[r2SCAN] Ag2La4N (C2/m): electric field gradient Vzz at Ag = -8.79 ×10²¹ V/m²
[r2SCAN+SOC] PdPt3S4 (P42/m), Cl substituting for S, 1 in 16 (remark: doubtful: it includes the strain energy of another functional's geometry): energy of substitution = 1.41 eV